Computed values

Al on Hf's site next to interstitial F in monoclinic HfO2 (space group P21/c) was studied in hybrid DFT (HSE06) (remark: Al_Hf–F_i can rearrange into a lower defect), where its metastable transition level above valence band (-1/-2) equals 1.81 eV and its metastable transition level below conduction band (-1/-2) equals 3.87 eV.